Pd₂CuZn₃Ga₃ (P6̄2m, No. 189); r2SCAN meta-GGA; V_zz(Ga) -3.31 ×10²¹ V/m²; EFG asymmetry (Ga) 0.67; size of the Ga NMR quadrupolar coupling C_Q 13.7 MHz; frequency of the uppermost Ga NQR line 7.32 MHz
Li₃In(AsO₄)₂ (C2/m, No. 12); r2SCAN meta-GGA; calculated E_gap 3.33 eV
Be₃Al₂Si₆O₁₈ beryl; r2SCAN meta-GGA; G-modulus 79.0 GPa; Young modulus 208 GPa; Poisson ratio (ν) 0.31; ρ 2.63 g/cm³; bulk modulus B 186 GPa; A^U 0.12 [observed: shear modulus = 79.2 GPa (beryl, 298 K, isotropic average), Poisson's ratio = 0.309 (beryl, single crystal, 298 K, sample of density 2.698 g/cm3, Hill average from single-crystal elastic constants, ultrasonic pulse), density = 2.66 g/cm³ (beryl, synthetic emerald), bulk modulus = 170 GPa (beryl, single crystal, isothermal, single-crystal XRD compression)]
Cs₂RbSbCl₆ (Fm3̄m, No. 225); r2SCAN+rVV10; magnetization M 0.00 Bohr magnetons per atom
Bi₂Nb₃S₆ (P6₃/mcm, No. 193); r2SCAN meta-GGA; wavelength at the reflectance minimum 540 nm; reflectivity at the bottom of the spectral dip 34 %
sulphur dioxide (SO₂) (Aea2, No. 41), at 2 GPa; HSE06+D3; largest S–ligand distance in the first coordination shell 1.423 Å; relative change in volume ΔV/V_0 -15.59 %
Tl₅PSe₄Br₂ (Amm2, No. 38); r2SCAN+rVV10; hull distance 44 meV per atom; atomisation energy per atom 2.97 eV/atom; ρ 6.66 g/cm³; heat of formation with spin-orbit effects included -0.481 eV/atom
CuZn2InS4 (I-4); r2SCAN meta-GGA; G-modulus 31 GPa; Young modulus 83 GPa
Al₂GeS (I4̄2d, No. 122); r2SCAN + spin-orbit coupling; σ_a/τ (undoped, 900 K) 0.0015 ×10¹⁸ per Ω m s; c-axis electrical conductivity per relaxation time σ/τ of the undoped material at 900 K 0.0017 ×10¹⁸ per Ω m s
GdFe4Al8 (I4/mmm); r2SCAN meta-GGA; C11 279 GPa; C12 35.4 GPa; C13 40.7 GPa; C33 270 GPa; C44 72.0 GPa; C66 76.8 GPa
Rb2PdC2 (P-3m1); r2SCAN meta-GGA; V_zz(Rb) 6.46 ×10²¹ V/m²; EFG asymmetry (Rb) 0.00; size of the Rb NMR quadrupolar coupling C_Q 20.8 MHz; frequency of the uppermost Rb NQR line 10.4 MHz; V_zz(C) -5.07 ×10²¹ V/m²; EFG asymmetry (C) 0.00
Mg₂GaSbN₄ (Pmn2₁, No. 31); r2SCAN + spin-orbit coupling; spin-orbit-induced spin splitting in the valence band 1 meV; spin-orbit-induced spin splitting in the conduction band 0.00 meV
Pca21 HfO2(100) on Fm-3m BaS(100); r2SCAN+rVV10; separation work 0.714 J/m2; shortest film–substrate distance 2.59 Å; interface dipole potential 1.82 eV
Li₂TaNbO₆ (Imm2, No. 44); MACE-MPA-0 (machine-learned potential); frequency of the lowest Γ-point optical mode (negative values denote imaginary frequencies) -124.5 cm⁻¹
Ca₄MgSi₂N₆ (Fddd, No. 70); r2SCAN meta-GGA; electron effective mass along c 0.43 m_e; a-axis electron effective mass 0.47 m_e; electron effective mass along [010] 0.62 m_e
Pd₄PtAg₄ (I4/mmm, No. 139), ε = +2% along [001], all other strain components zero; r2SCAN meta-GGA; frequency of the lowest Γ-point optical mode (negative values denote imaginary frequencies) 94.19 cm⁻¹
C30H26N12S2 (P-1); r2SCAN + spin-orbit coupling; spin-orbit-induced spin splitting in the valence band 0.00 meV; coefficient α of the SOC-induced valence-band spin splitting 0.00 eV Å; spin-orbit-induced spin splitting in the conduction band 0.00 meV; CB spin-splitting coefficient α 0.00 eV Å
Cu₄CrSe₄ (I4̄2m, No. 121); r2SCAN meta-GGA (remark: metallic, and in good metals electrons carry most of the heat); B/G ratio 2.55; longitudinal speed of sound 4.16 km s⁻¹; v_t 2.11 km s⁻¹; average speed of sound 2.37 km s⁻¹; Debye temperature (Θ_D) 262 K; amorphous limit of the lattice thermal conductivity 0.65 W m-1 K-1
Cu₂NbGe (P4/mmm, No. 123); r2SCAN meta-GGA; optical absorption per unit volume of a small spherical particle in water between 400 and 700 nm 10 μm²/μm³; optical absorption per unit volume of a small spherical particle in water between 700 and 1350 nm 6.3 μm²/μm³
zinc metasilicate (ZnSiO₃) (Amm2, No. 38), keeping the ZnGeO₃ lattice; HSE06+BSE; binding energy E_b of the lowest-energy direct exciton 0.898 eV; refractive index n at 589 nm with electron-hole interaction 1.737 [observed: unstrained ZnSiO3 (amorphous): refractive index = 1.65 (at 589 nm)]
W2N (P63/mmc), dilute Si solute; r2SCAN meta-GGA (remark: it replaces W); solution energy at the solubility limit 3.04 eV; ΔV -1.0 Å³ per solute atom
MgZrN₂ (R3̄m, No. 166), Al(Mg) center; r2SCAN with HSE06 band edges (remark: further charges may be stable); transition level ε(0/+1) measured down from the CBM 0.00 eV
Pt(100) (Fm3̄m)/CaS(100) (Fm3̄m) junction; r2SCAN+rVV10; shortest film–substrate distance 2.38 Å; interface dipole potential 2.45 eV
YCu₂Bi₂Te₂O₄ (I4/mmm, No. 139); rev-vdW-DF2; atomic volume 18.3 A^3/atom
OsAs₂(101) (Pnnm)/Cu₂CdSnTe₄(001) (I4̄2m) junction; r2SCAN+rVV10; separation work 1.40 J/m2; shortest film–substrate distance 2.51 Å; interface dipole potential 0.16 eV
Ti₃Ni₂Cu₃ (P6̄2m, No. 189); r2SCAN meta-GGA; optical absorption per unit volume of a small spherical particle in water between 400 and 700 nm 12 μm²/μm³; optical absorption per unit volume of a small spherical particle in water between 700 and 1350 nm 4.4 μm²/μm³
Ca2MnInO5 (P21); r2SCAN+U; hole effective mass along b 2.1 m_e; hole effective mass along a 7.6 m_e
KBi(NH₃) (Cm, No. 8); HSE06 hybrid DFT; calculated E_gap 0.00 eV
Ba₃Al₂F₁₂ (Pnnm, No. 58), Alᵢ center; r2SCAN with HSE06 band edges; transition level ε(-1/0) measured from the VBM 7.75 eV; transition level ε(-1/0) measured down from the CBM 1.46 eV; transition level ε(-3/-1) measured from the VBM 8.00 eV; transition level ε(-3/-1) measured down from the CBM 1.21 eV
InGa₃N₄ (P3m1, No. 156); r2SCAN meta-GGA; peak electromechanical coupling k² of the shear thickness mode 2.8 %; maximum e_31,f 0.68 C/m²; maximum harvesting FOM (e_31,f)²/(ε_0ε_r) 4.7 GPa
HgCd₃Se₄ (P4̄3m, No. 215), Se(Cd) center; r2SCAN+rVV10 with HSE06 band edges; no-phonon line energy for electron trapping by the defect in charge state +1 0.66 eV; d_FC (electron capture, initial charge state +1) 0.51 eV; mean phonon energy ħω for electron capture at q = +1 18 meV; lower-bound Huang-Rhys factor for capture of an electron by the defect with charge +1 28.6; configuration-coordinate crossing-point barrier for electron capture by the +1 charge state 0.01 eV
Bi₂S₆O₂₁ (P1̄, No. 2), N(O) center, 2i site at (0.26, 0.72, 0.44), under the growth conditions most favorable for the defect; r2SCAN with HSE06 band edges; formation energy ΔE_f with the Fermi level at the center of the bandgap 2.25 eV